formula & space group & method & result & expt. \\
\hline
La4PdAu3 & Pmm2, No. 25 & r²SCAN & reflectivity for light of wavelength 450 nm 40 %; reflectivity for light of wavelength 550 nm 53 %; reflectivity for light of wavelength 633 nm 59 %; reflectivity for light of wavelength 650 nm 60 % & - \\
Zn4SSeTe2 & P-42m, No. 111 & evGW@r2SCAN & theoretical smallest direct gap 2.290 eV & - \\
SiSe2 & I-42d & GGA-PBEsol & G_Hill 15.34 GPa; isotropic Young's modulus in the Voigt–Reuss–Hill (VRH) scheme 37.71 GPa; elastic tensor component C11 45.95 GPa; elastic tensor component C12 -1.66 GPa; elastic tensor component C13 22.81 GPa; elastic tensor component C33 38.43 GPa & - \\
monoclinic WO3 & P21/c, No. 14 & B3LYP & theoretical smallest direct gap 3.03 eV & smallest direct gap 3.5 eV (direct optical gap, photoelectrochemical) \\